First-principles data

Q: What does DFT-r2SCAN give for HfZn₂ on AlN(0001̄)?
A: The interface energy is 0.77 J/m^2.

Task: estimate the SevenNet-l3i5 (machine-learned potential) result for SbNiF₆ [R3̄, No. 148].
Answer: average volume per atom 15 Å^3/atom

Q: What does r²SCAN+rVV10 give for hexagonal K₃P(101̄0) grown on rhombohedral CdCl₂(0001)?
A: The interfacial work of separation is 0.26 J/m^2, the shortest interfacial contact distance is 3.03 Å and the interface dipole Δ is -1.96 eV.

Q: What does DFT-r2SCAN give for Be₂GeON₂ [P2₁, No. 4]?
A: The magnetic moment per atom is 0.0 μB per atom.

Task: estimate the DFT-HSE06 result for Ga2Te3 [Cc].
Answer: calculated E_gap 1.4 eV
In experiments on Ga2Te3 (defect zincblende, F-43m), the band gap is 1.35 eV.

Q: What does DFT-r2SCAN give for ordered Hf₀.₅Zr₀.₅Si₂ [Amm2, No. 38]?
A: The elastic stiffness C44 is 116 GPa, the elastic stiffness C55 is 112 GPa and the elastic stiffness C66 is 126 GPa.

Q: What does r²SCAN + spin-orbit coupling give for BiHP4O12 [P-1]?
A: The spin splitting ΔE_VB is 0.00 meV, the VB spin-splitting coefficient α is 0.00 eV Å, the spin splitting of the conduction band is 0.00 meV and the conduction-band spin-splitting coefficient α is 0.00 eV Å.

Q: What does r²SCAN+rVV10 give for Pm-3m ZrRu(100) on F-43m ZnTe(110)?
A: The shortest interfacial contact distance is 2.56 Å and the interface dipole Δ is -0.83 eV.

Q: What does DFT-r2SCAN give for CsTeF5 [Pnma]?
A: The electron mass parallel to the a-axis is 0.89 m_0, the effective mass of electrons along the crystallographic b axis is 1.0 m_0 and the m_e*[001] is 1.4 m_0.

Task: estimate the r²SCAN+U result for MgVO₃ [P1̄, No. 2] (T/K = 600).
Answer: C_V per unit volume 3.79 MJ/(m³ K)

Task: estimate the DFT-HSE06 result for HfTi₂Pt [Ama2, No. 40].
Answer: density of electronic states g(E) within roughly 0.2 eV on either side of the Fermi level 0.857 states/eV per atom

Q: What does r²SCAN+rVV10 shifted to the HSE06 gap give for VSe3 [P21/m]?
A: The calculated absorption threshold measured from the band-gap energy is 0.23 eV, the direct-transition absorption onset at α = 10 × 10⁴ cm⁻¹ is 1.86 eV, the direct contribution to the absorption coefficient at 589 nm is 15 per μm and the ideal solar cell efficiency for a 0.5 μm thick absorber with direct absorption only is 20.8 %.

Q: What does r²SCAN+rVV10 give for Ba2BeP2 [Ibam] (at 300 K)?
A: The κ_L ∥ a (within one 100 nm grain) is 1.9 W/mK, the lattice thermal conductivity κ_L of an individual 100 nm crystallite along the b axis is 1.5 W/mK and the lattice thermal conductivity κ_L of an individual 100 nm crystallite along the c axis is 3.1 W/mK.

Task: estimate the DFT-r2SCAN result for Ta₂PdAl₃ [P6₃/mmc, No. 194] (remark: metallic, and in good metals electrons carry most of the heat).
Answer: bulk-to-shear modulus ratio 1.56, compressional wave velocity 5.83 km s⁻¹, transverse acoustic velocity 3.43 km s⁻¹, average elastic wave velocity v_m 3.80 km s⁻¹, Debye temperature T_D 455 K and amorphous limit of the lattice thermal conductivity 1.1 W/mK

Task: estimate the DFT-HSE06 result for a vacant Se site in TmAgSe₂ [P2₁2₁2₁, No. 19] (Wyck. 4a, frac. coords. 0.23 0.58 0.73) (remark: further charges may be stable; 4f levels left out).
Answer: E(2+/0) - E_VBM 0.75 eV and E_CBM - E(2+/0) 1.30 eV

Q: What does DFT-r2SCAN give for BaPd₂S₄ [P2₁/m, No. 11]?
A: The heat of formation is -1.0 eV per atom.

Task: estimate the MS1 result for SrAl [Cmcm, No. 63] (remark: doubtful: it relaxed to a cell whose proportions differ from the given one's by over 8%).
Answer: density of electronic states g(E) within roughly 0.2 eV on either side of the Fermi level 0.601 states/eV per atom and average v_F 4.543 10⁵ m/s

Q: What does DFT-r2SCAN give for LiBaHoS₃ [Cmcm, No. 63]?
A: The average volume per atom is 23 Å^3/atom.

Q: What does DFT-r2SCAN give for ErH₂ on AlAs(110)?
A: The interface energy is 0.32 J/m^2.

Task: estimate the DFT-HSE06 result for Ti₃Zn [Pm3̄m, No. 221].
Answer: density of electronic states g(E) within roughly 0.4 eV on either side of the Fermi level 0.812 states/eV per atom

Task: estimate the DFT-r2SCAN result for BaLaAu₂Sn₂ [P3̄m1, No. 164].
Answer: total spin magnetic moment with spin-orbit coupling 0.66 μB per formula unit

Task: estimate the DFT-r2SCAN result for a UFe₃B₂(0001) slab [P6/mmm, No. 191] (UB₂-terminated, with 3 Fe beneath and, on the other side, terminated by 3 Fe, with UB₂ beneath).
Answer: γ_avg 2.82 J/m^2 and mean surface stress (f_xx + f_yy)/2 (tension positive) 1.2 N/m

Q: What does DFT-r2SCAN give for Cs₃RhF₇ [P4/mbm, No. 127]?
A: The Bader volume averaged over Cs sites is 34.7 Å³, the Bader volume averaged over Rh sites is 10.3 Å³ and the Bader volume averaged over F sites is 15.6 Å³.

Task: estimate the SOGGA result for Ga5N2As3 [R3m] (remark: without LO-TO splitting).
Answer: highest phonon wavenumber at q = 0 (without LO–TO splitting) 603 cm⁻¹

Q: What does DFT-PBEsol give for Co₅Ge₃ [P6₃/mcm, No. 193] (remark: without LO-TO splitting)?
A: The highest phonon wavenumber at q = 0 (without LO–TO splitting) is 371 cm⁻¹.

Task: estimate the DFT-HSE06 result for AsP₃ [Cm, No. 8].
Answer: calculated E_gap 0.6 eV

Q: What does DFT-HSE06 give for Ge substituting for Pb in LiZrRhPb [F-43m] (1 in 8)?
A: The calculated widest gap in the density of states around E_F is 1.609 eV and the calculated energy gap between occupied and unoccupied states is 1.609 eV.

Q: What does r²SCAN+rVV10 give for Ag3Sn2GeTe6 [C2/m]?
A: The average volume per atom is 26 Å^3/atom.

Task: estimate the DFT-r2SCAN result for BaIn₅ [P6/mmm, No. 191].
Answer: C_abs/V of a small sphere in water (400–700 nm) 11 μm²/μm³ and C_abs/V of a small sphere in water (700–1350 nm) 2.9 μm²/μm³

Q: What does r²SCAN with HSE06 band edges give for a vacant vanadium site in V₂Te₂O₉ [P2₁/c, No. 14] (4e site at (0.29, 0.54, 0.26), most favorable growth conditions for the defect)?
A: The ΔE_f(q = +3) with the Fermi energy at the VBM is 2.85 eV, the ΔE_f(q = +2) with the Fermi energy at the VBM is 2.87 eV, the ΔE_f(q = 0) with the Fermi energy at the VBM is 5.41 eV, the ΔE_f(q = -2) with the Fermi energy at the VBM is 9.13 eV, the ΔE_f(q = -3) with the Fermi energy at the VBM is 10.75 eV and the ΔE_f(q = -4) with the Fermi energy at the VBM is 13.77 eV.

Q: What does r²SCAN+rVV10 and r²SCAN give for ordered MoSe₀.₅S₁.₅ [P6̄m2, No. 187]?
A: The elastic stiffness C11 is 221 GPa, the elastic stiffness C12 is 56.6 GPa, the elastic stiffness C13 is 10.6 GPa, the elastic stiffness C33 is 48.6 GPa and the elastic stiffness C44 is 15.6 GPa.

Task: estimate the DFT-r2SCAN result for PtGeSe [P2₁/c, No. 14].
Answer: average Bader charge of Pt -0.45 e, average Bader charge of Ge 0.80 e and average Bader charge of Se -0.36 e